DFT results

BiPt₂Ca₂ (space group C2/c); r²SCAN; Im ε_inter at ħω = 3 eV: 11; Im ε_inter at ħω = 5 eV: 7.1